formula  symmetry  functional  result
La6Ir3Se  P21/m  r²SCAN  mean Bader charge on lanthanum atoms 1.30 e; mean Bader charge on iridium atoms -2.12 e; mean Bader charge on selenium atoms -1.43 e
CrNbS4  P2/m  r2SCAN+rVV10  mean Bader charge on chromium atoms 1.38 e; mean Bader charge on niobium atoms 2.03 e; mean Bader charge on sulfur atoms -0.85 e
Na2Mg(SO4)2·16H2O  P-1  r2SCAN+rVV10  mean Bader charge on sodium atoms 0.90 e; mean Bader charge on magnesium atoms 1.78 e; mean Bader charge on hydrogen atoms 0.63 e; mean Bader charge on sulfur atoms 4.07 e; mean Bader charge on oxygen atoms -1.33 e
Y2CoAu  P4/mmm  r²SCAN  mean Bader charge on yttrium atoms 1.56 e; mean Bader charge on cobalt atoms -1.48 e; mean Bader charge on gold atoms -1.65 e
Sr6CaMn4O13  P21  r2SCAN+U  mean Bader charge on strontium atoms 1.59 e; mean Bader charge on calcium atoms 1.57 e; mean Bader charge on manganese atoms 1.63 e; mean Bader charge on oxygen atoms -1.36 e
Hg2GeS4  I-42m  r2SCAN+rVV10  mean Bader charge on mercury atoms 0.60 e; mean Bader charge on germanium atoms 1.42 e; mean Bader charge on sulfur atoms -0.66 e
C20H12F4N2  P21/c  r2SCAN+rVV10  mean Bader charge on carbon atoms 0.22 e; mean Bader charge on hydrogen atoms 0.08 e; mean Bader charge on nitrogen atoms -1.27 e; mean Bader charge on fluorine atoms -0.69 e
KBiBeF6  P21/m  r²SCAN  mean Bader charge on potassium atoms 0.92 e; mean Bader charge on bismuth atoms 2.31 e; mean Bader charge on beryllium atoms 1.78 e; mean Bader charge on fluorine atoms -0.83 e